Simulation summary

MnUBa₂O₆ (Fm3̄m) / PET-OMat-S (machine-learned potential) (remark: doubtful: the cell is unstable against strain in DFT) / longitudinal wave velocity of the polycrystalline aggregate: 4.901 km/s / S-wave velocity of the polycrystalline material: 2.724 km/s / θ_D from the mean sound velocity: 360.8 K
cubic Laves phase Co₂Nb / PET-OMat-S (machine-learned potential) / longitudinal wave velocity of the polycrystalline aggregate: 6.166 km/s / S-wave velocity of the polycrystalline material: 3.474 km/s / θ_D from the mean sound velocity: 493.9 K [lab value: Debye temperature = 495 K (MgCu2 type, calorimetric, extrapolated to 0 K)]
Pt₃Ru₆Nb₂Ta (C2/m) / PBEsol / longitudinal wave velocity of the polycrystalline aggregate: 6.020 km/s / S-wave velocity of the polycrystalline material: 3.439 km/s / θ_D from the mean sound velocity: 466.2 K
CoRh₂Ru (R3̄m) / r2SCAN / longitudinal wave velocity of the polycrystalline aggregate: 5.699 km/s / S-wave velocity of the polycrystalline material: 2.731 km/s / θ_D from the mean sound velocity: 387.8 K